DFT results

Fe2MgSr (No. 65) by r²SCAN -> cell volume V 1138 Å³, number of atoms in the cell 48
Ga4InN8Sc2Y (No. 119) by MACE-MPA-0 (machine-learned potential) -> unit cell volume 441.2 Å³, number of formula units Z 2, volume per atom 13.79 Å³
CdTe (No. 160) by LDA -> cell volume (hexagonal axes, 36 atoms) 1208 Å³
CoNaO2 (No. 33) by r2SCAN+U -> unit cell volume (16 atoms) 201.4 Å³, volume per atom 12.59 Å³
Na4Be4AsP3 (I4mm) by r²SCAN -> unit cell volume 386.2 Å³, number of formula units Z 2, volume per atom 16.09 Å³
Gd2O7V2 (No. 5) by r2SCAN+U -> unit-cell volume (22 atoms) 327.6 Å³, volume per atom 14.89 Å³
ThSe2S (Pnma) by r²SCAN -> cell volume V 458.2 Å³, number of atoms in the cell 16, volume per atom 28.64 Å³
Co2MnPd (No. 99) by PBE -> unit cell volume (4 atoms) 51.53 Å³
F6IrLiTl2 (No. 164) by r²SCAN -> unit cell volume (Z = 1) 154.7 Å³
FI2PbRb (No. 123) by r2SCAN+rVV10 -> unit cell volume 190.9 Å³, number of atoms in the cell 5, volume per atom 38.19 Å³
La9Co2NiBi3 (P-3m1) by PBEsol -> conventional cell volume (Z = 1) 438.6 Å³
CsCl-type YZn by PET-OMAD-S (machine-learned potential) -> unit-cell volume 43.65 Å³, number of atoms in the cell 2
Pt3Ru2 (No. 166) by r2SCAN+SOC -> volume of the unit cell (hexagonal axes) 218.9 Å³, number of atoms in the cell 15
Ba3BrFN2Sr (No. 6) by HSE06 -> volume of the unit cell (Z = 2) 398.3 Å³
BCuS2 (No. 122) by PET-MAD-S 1.6 (machine-learned potential) -> cell volume V (Z = 4) 225.6 Å³, volume per atom 14.10 Å³
AgAlSe2 (No. 156) by PBEsol -> volume of the conventional unit cell 83.58 Å³, number of atoms in the cell 4
LuTaYZr (No. 25) by r²SCAN -> conventional cell volume (Z = 1) 98.66 Å³
Hf2CoIr2NiAl2 (P-4m2) by r²SCAN -> unit-cell volume 118.8 Å³, number of atoms in the cell 8
IrCoGeSi (P21) by PBE -> volume of the unit cell 104.5 Å³, number of formula units Z 2, volume per atom 13.07 Å³
Al4AsPSb2 (No. 6) by PBEsol -> volume of the conventional unit cell 202.6 Å³, number of atoms in the cell 8
D023 Al3Hf by r²SCAN -> conventional cell volume 269.8 Å³, number of atoms in the cell 16
CuGa5S4 (No. 82) by r²SCAN -> unit-cell volume 413.2 Å³, number of formula units Z 2
AuInZr (No. 216) by r2SCAN+rVV10 -> unit cell volume 267.6 Å³, number of formula units Z 4
Ge2N4Sn (No. 11) by PBEsol -> unit cell volume 192.0 Å³, number of formula units Z 2
hexagonal Ge2Sb2Te5 (P-3m1) by r2SCAN+D4 -> cell volume 283.1 Å³, number of formula units Z 1
AsCuTe (No. 60) by PBEsol -> conventional cell volume 1740 Å³, number of formula units Z 24
MgBeSe2 (Pmn21) by r2SCAN+rVV10 -> unit-cell volume (32 atoms) 602.2 Å³, volume per atom 18.82 Å³
wurtzite CdS by r2SCAN+D3(BJ)-ATM -> unit cell volume (Z = 2) 100.4 Å³
Cd2Cu4S5Si2Te3 (No. 6) by r²SCAN -> unit cell volume (16 atoms) 355.0 Å³
B2PbRh3 (No. 166) by r2SCAN+rVV10 -> cell volume (hexagonal axes, Z = 6) 490.7 Å³, volume per atom 13.63 Å³
Al4CoRh2 (No. 166) by rev-vdW-DF2 -> conventional cell volume (hexagonal axes, 21 atoms) 298.7 Å³
Zn4Te3Se (Pm-3m) by PBE -> volume of the conventional unit cell (8 atoms) 183.4 Å³